{"formula": "Dy6CdTiO12", "sg": "Cm", "xc": "r2SCAN", "cell volume V [Å³]": 542.0, "number of atoms in the cell": 40}
{"formula": "Fe14ZnSi", "sg": "P4/mmm", "xc": "r2SCAN", "cell volume V (Z = 1) [Å³]": 187.4, "volume per atom [Å³]": 11.71}
{"formula": "MgBe2B2", "sg": "P-3m1", "xc": "r2SCAN", "unit cell volume (Z = 1) [Å³]": 52.70, "volume per atom [Å³]": 10.54}
{"formula": "rock salt SnS", "sg": "Fm-3m", "xc": "r2SCAN", "unit cell volume [Å³]": 194.9, "number of atoms in the cell": 8}
{"formula": "ScI2", "sg": "P-3m1", "xc": "r2SCAN+rVV10", "unit cell volume [Å³]": 99.21, "number of atoms in the cell": 3}
{"formula": "AuSiP2", "sg": "P-4m2", "xc": "PBEsol", "volume of the unit cell (Z = 1) [Å³]": 76.83}
{"formula": "MgCd5S3Te3", "sg": "P3m1", "xc": "PET-OMAD-S (machine-learned potential)", "unit-cell volume [Å³]": 347.9, "number of formula units Z": 1, "volume per atom [Å³]": 28.99}
{"formula": "Fe9Si12B3O40NH8", "sg": "Cm", "xc": "r2SCAN+U+rVV10", "unit cell volume [Å³]": 2066, "number of atoms in the cell": 146}
{"formula": "InSn3", "sg": "I-42d", "xc": "rVV10", "unit cell volume (16 atoms) [Å³]": 470.7, "volume per atom [Å³]": 29.42}
{"formula": "NaAgCd2Cl6", "sg": "C2/c", "xc": "r2SCAN+rVV10", "conventional cell volume [Å³]": 1031, "number of formula units Z": 4, "volume per atom [Å³]": 25.78}
{"formula": "NiSi2", "sg": "Fm-3m", "xc": "OFR2", "volume of the unit cell (Z = 4) [Å³]": 156.2}
{"formula": "TiSiC2", "sg": "Cm", "xc": "PBE", "cell volume (56 atoms) [Å³]": 662.6}
{"formula": "Zn3Sb2", "sg": "R-3c", "xc": "PET-OMAD-S (machine-learned potential)", "volume of the conventional unit cell (hexagonal axes) [Å³]": 641.4, "number of atoms in the cell": 30}
{"formula": "Dy2CI2", "sg": "P-3m1", "xc": "PBE", "volume of the conventional unit cell (5 atoms) [Å³]": 149.0}
{"formula": "Sc2Te", "sg": "P4/nmm", "xc": "r2SCAN", "volume of the conventional unit cell (Z = 2) [Å³]": 136.7}
{"formula": "ordered Zr0.75Ti0.25Pd3", "sg": "P-3m1", "xc": "r2SCAN", "cell volume V [Å³]": 251.1, "number of atoms in the cell": 16}
{"formula": "ZrNiPb", "sg": "F-43m", "xc": "r2SCAN", "unit cell volume [Å³]": 237.8, "number of formula units Z": 4}
{"formula": "tetradymite-type Bi2Te2Se", "sg": "R-3m", "xc": "r2SCAN+D3(BJ)", "cell volume V (hexagonal axes, 15 atoms) [Å³]": 494.2}
{"formula": "Lu3Pd2Ga9", "sg": "Immm", "xc": "r2SCAN+rVV10", "unit cell volume (Z = 2) [Å³]": 479.6}
{"formula": "Ca2PdO3", "sg": "Immm", "xc": "PBEsol", "cell volume (Z = 2) [Å³]": 155.2}
{"formula": "ZrSiGe", "sg": "Pm", "xc": "SevenNet-l3i5 (machine-learned potential)", "volume of the conventional unit cell [Å³]": 106.2, "number of formula units Z": 2, "volume per atom [Å³]": 17.70}
{"formula": "Zn2Hg3STe4", "sg": "Cm", "xc": "MACE-MPA-0 (machine-learned potential)", "cell volume V (20 atoms) [Å³]": 636.2}
{"formula": "CuMgAuO2", "sg": "Amm2", "xc": "r2SCAN", "cell volume V [Å³]": 1864, "number of atoms in the cell": 160, "volume per atom [Å³]": 11.65}
{"formula": "Mn2Ir4P", "sg": "I4/mmm", "xc": "r2SCAN", "unit cell volume [Å³]": 196.1, "number of atoms in the cell": 14}
{"formula": "SrMgF4", "sg": "Cmc21", "xc": "PBEsol", "conventional cell volume (24 atoms) [Å³]": 319.0, "volume per atom [Å³]": 13.29}
{"formula": "orthorhombic perovskite DyCoO3", "xc": "r2SCAN", "cell volume (20 atoms) [Å³]": 203.4}
{"formula": "Be7ZnSi8As4P12", "sg": "P1", "xc": "HSE06", "unit cell volume (32 atoms) [Å³]": 558.1, "volume per atom [Å³]": 17.44}
{"formula": "Hf2NbTiO8", "sg": "P-4m2", "xc": "PBE", "conventional cell volume (12 atoms) [Å³]": 130.1}
{"formula": "CoNi2Si6", "sg": "I4/mmm", "xc": "PBE", "unit cell volume [Å³]": 236.2, "number of atoms in the cell": 18, "volume per atom [Å³]": 13.12}
{"formula": "ZrTiO4", "sg": "P21", "xc": "PBE", "volume of the unit cell [Å³]": 131.7, "number of atoms in the cell": 12}
{"formula": "GeSi11", "sg": "R3", "xc": "PET-OMat-S (machine-learned potential)", "volume of the unit cell (hexagonal axes) [Å³]": 743.2, "number of formula units Z": 3}
{"formula": "LiMgCuSn", "sg": "F-43m", "xc": "HSE06", "unit cell volume (16 atoms) [Å³]": 268.4}